DFT results

At the RPBE level, Li3NiCoMnO6 [C2] (remark: the highest polar mode's) shows a TO phonon wavenumber at the Brillouin zone centre of 551 1/cm.

At the PBEsol+U, on the crystal relaxed again in that level, rocksalt CrN [Fm-3m] (remark: from a repeat of the vibrations alone) shows a TO phonon wavenumber at the Brillouin zone centre of 435 1/cm.

According to HSE06+D3, chalcopyrite ZnGeP2 [I-42d] (remark: the highest polar mode's) has a TO phonon wavenumber at the Brillouin zone centre of 422 1/cm.